Simulation summary

DFT-LDA gives monoclinic magnesium cadmium sulfide (MgCdS$_{2}$) (#8) a cell volume of 374.2 Å³ and a number of atoms in the cell of 16.

optPBE-vdW gives tetragonal mercury zinc sulfide (Hg$_{4}$ZnS$_{5}$) (#119) a cell volume (20 atoms) of 517.9 Å³.

r²SCANh gives rhombohedral uranium scandium carbide (USc$_{6}$C$_{6}$) (#148) a cell volume (hexagonal axes) of 571.0 Å³, a number of atoms in the cell of 39 and a volume per atom of 14.64 Å³.

r2SCAN meta-GGA predicts that cubic titanium iron ruthenium silicide (TiFeRuSi) (#216) has a cell volume (Z = 4) of 197.3 Å³ and a volume per atom of 12.33 Å³.

DFT (PBE) predicts that tetragonal BaBiNaO$_{6}$Zr (#119) has a cell volume of 297.6 Å³ and a number of atoms in the cell of 20.

r²SCAN+rVV10 gives tetragonal Co$_{2}$PdPt$_{5}$ intermetallic (#139) a cell volume of 228.3 Å³ and a number of atoms in the cell of 16.

r2SCAN meta-GGA predicts that cubic NiHg intermetallic (#221) has a cell volume (Z = 1) of 30.10 Å³.

r2SCAN meta-GGA predicts that tetragonal neodymium osmium silicide (NdOs$_{2}$Si$_{2}$) (#139) has a cell volume of 173.9 Å³ and a number of atoms in the cell of 10.